Au2 F8 Zn1(010) surface (P21/c), F termination above AuF2 (out of AuF3), F (out of AuF3) and Zn, from the bulk band edges / HSE06 / surface electron affinity (EA) 5.95 eV